Task: estimate the r2SCAN meta-GGA result for PdAu6 in R-3m.
Answer: total magnetic moment 0.00 μB per formula unit

Q: What does vdW-DF2 give for orthorhombic chromium monoboride?
A: The total magnetic moment is 0.00 μB per formula unit.

Q: What does HSEsol give for Ag8Al7SnTe16 in I-4?
A: The total magnetic moment is 0.00 μB per formula unit.

Q: What does r2SCAN meta-GGA give for CsC2N3 in P-62m?
A: The total magnetic moment is 0.00 μB per formula unit.

Task: estimate the r2SCAN+rVV10 result for TaWMn4AlSn in R3m, No. 160.
Answer: total magnetic moment 10.52 μB per formula unit

Q: What does r2SCAN+rVV10 give for Be4PoTe3 in P-43m, No. 215?
A: The total magnetic moment is 0.00 μB per formula unit.

Q: What does r2SCAN meta-GGA give for the Ba-La-Sn compound BaLaSn in I4/mmm, No. 139?
A: The total magnetic moment is 0.00 μB per formula unit.

Q: What does r2SCAN meta-GGA give for Y2MnFeO6 in P21/c (remark: the magnetic order is undecided)?
A: The total magnetic moment is 1.0 μB per formula unit.